DFT results

Crystal & Space group & Functional & Bulk modulus [GPa] \\
\hline
tetragonal CuHg$_2$GaS$_4$ & I$\bar{4}$2m & PET-MAD-S 1.6 (machine-learned potential) & 66 \\